First-principles data

Calculations on TlAcO3 [Pnma, No. 62] with r²SCAN yield a total spin moment per formula unit of 0.00 μB. Calculations on La2Hf5O13 [P1] with r²SCAN yield a magnetic moment per formula unit of 0.00 μB. With HSE, we obtain for Ag2NiSnS4 [Fmm2, No. 42] a total spin moment per formula unit of 0.00 μB. Calculations on MgFe2As2 [P-4m2, No. 115] with r²SCAN yield a total spin moment per formula unit of 0.00 μB. Calculations on CdMnSe2 [P3m1] with r2SCAN+rVV10 yield a magnetic moment per formula unit of 0.00 μB. With r2SCAN+rVV10, we obtain for LaGa [C2/m, No. 12] a net moment of 0.00 μB/formula unit. Calculations on AuFeI4 [I-4, No. 82] with TASK (remark: not the ground state) yield a total spin moment of 5.00 μB/formula unit. Calculations on MnCoPt2 [P4/mmm, No. 123] with r²SCAN yield a total magnetic moment of 0.00 μB per formula unit.